Computed values

According to PBEsol, Ba2LaNbO6 in R-3 has a lowest zone-center optical phonon frequency (negative if imaginary) of 31.19 cm-1, an orientationally averaged electronic relative permittivity εr,∞ of 4.939, a mean long-wavelength refractive index of 2.222 and a linear birefringence (e-ray index minus o-ray index) of -0.029.
According to PBEsol, Mg3Zn2O5 in C2/m has a lowest zone-center optical phonon frequency (negative if imaginary) of 134.3 cm-1, a mean phonon thermal conductivity κph at a temperature of 300 K of 9.964 W/(m K) and an isotropic average of the lattice thermal conductivity tensor at room temperature in the absence of isotopic disorder of 10.12 W/(m K).
At the r2SCAN level, Al2CS in I-42d shows a lowest zone-center optical phonon frequency (negative if imaginary) of 201.5 cm-1, a mean phonon thermal conductivity κph at a temperature of 300 K of 63.31 W/(m K), a lattice thermal conductivity κ⊥ (normal to c) at room temperature of 62.30 W/(m K), a c-axis phonon thermal conductivity κph at room temperature of 65.32 W/(m K) and an isotropic average of the lattice thermal conductivity tensor at room temperature in the absence of isotopic disorder of 64.55 W/(m K).
At the r2SCAN level, Sr6STeSe4 in C2/m (on the lattice of Ba6STeSe4) shows a lowest zone-center optical phonon frequency (negative if imaginary) of 50.90 cm-1, an orientationally averaged electronic relative permittivity εr,∞ of 4.490 and a mean long-wavelength refractive index of 2.119.